DFT results

Cs2RuBrCl5 (space group I4mm) / DFT-PBEsol / energy of mixing from Cs2RuBr6 and Cs2RuCl6 in the Fm-3m structure: 2.317 meV/atom / Poisson's ratio (Hill average): 0.277 / longitudinal speed of sound in a polycrystal: 2.265 km/s / transverse speed of sound in a polycrystal: 1.258 km/s / elastic Debye temperature: 134.9 K